cubic Zr2MoAu (Fm-3m) by PBEsol+SOC → unit cell volume 295.8 Å³, number of atoms in the cell 16
orthorhombic Eu2BiS4 (Pnma) by r²SCAN → unit cell volume 684.9 Å³, number of formula units Z 4, volume per atom 24.46 Å³
monoclinic Hg2ZnSSe2 (Cm) by MACE-MPA-0 (machine-learned potential) → unit cell volume (Z = 2) 324.4 Å³, volume per atom 27.03 Å³
tetragonal Ga2Al3As5 (I-4m2) by GGA-PBE → unit cell volume 472.6 Å³, number of atoms in the cell 20
monoclinic Sb4Ga3BN8 (Pm) by PET-OMat-S (machine-learned potential) → unit cell volume (Z = 1) 264.3 Å³
trigonal ScBN2 (P3m1) by r2SCAN+rVV10 → unit cell volume 115.7 Å³, number of formula units Z 3, volume per atom 9.642 Å³
tetragonal NbSiC2 (P-4m2) by r²SCAN → unit cell volume (Z = 2) 98.11 Å³, volume per atom 12.26 Å³
InAlPSb (P3m1) by PET-OMat-S (machine-learned potential) → unit cell volume 111.8 Å³, number of formula units Z 1
tetragonal MoB2 (I41/amd) by MACE-MPA-0 (machine-learned potential) → unit cell volume 104.2 Å³, number of atoms in the cell 12, volume per atom 8.684 Å³
cubic MoTlCl6 (Fm-3m) by r²SCAN → unit cell volume 1325 Å³, number of formula units Z 4, volume per atom 41.42 Å³
orthorhombic Ti2NiSn (Ama2) by PET-OMat-S (machine-learned potential) → unit cell volume 264.5 Å³, number of formula units Z 4
trigonal SrHfP2O8 (P-3m1) by GGA-PBEsol → unit cell volume (12 atoms) 165.9 Å³, volume per atom 13.82 Å³
tetragonal CsTaO3 (P4mm) by HSE → unit cell volume 91.00 Å³, number of atoms in the cell 5
orthorhombic Eu4La4Sb3As (Amm2) by GGA-PBEsol → unit cell volume (24 atoms) 728.1 Å³
monoclinic AuBr2F (C2/m) by r2SCAN+rVV10 → unit cell volume 461.6 Å³, number of formula units Z 4, volume per atom 28.85 Å³
rhombohedral WS2 by LDA → unit cell volume (hexagonal axes, 9 atoms) 153.6 Å³, volume per atom 17.07 Å³
rhombohedral Zr2TiNb6Cu (R-3m) by r²SCAN → unit cell volume (hexagonal axes) 549.3 Å³, number of formula units Z 3
trigonal Rb3Sb2Br9 (P-3m1) by r2SCANh → unit cell volume 519.3 Å³, number of atoms in the cell 14, volume per atom 37.09 Å³
Pt3Ni5Si4 (P3m1) by MACE-MPA-0 (machine-learned potential) → unit cell volume (12 atoms) 151.8 Å³
orthorhombic Ta2Ru3Pd3 (Pmmm) by r²SCAN → unit cell volume (8 atoms) 118.2 Å³
monoclinic Ir2Cu3Al5 (C2/m) by r²SCAN → unit cell volume (Z = 2) 285.5 Å³
trigonal BeZnO2 (P3m1) by PBE+D3(BJ) → unit cell volume (Z = 1) 37.45 Å³
hexagonal Na3Sb (P63/mmc) by optB88-vdW → unit cell volume (Z = 2) 235.1 Å³
Mg4TeSe3 (Pm-3m) by GGA-PBEsol → unit cell volume 173.6 Å³, number of atoms in the cell 8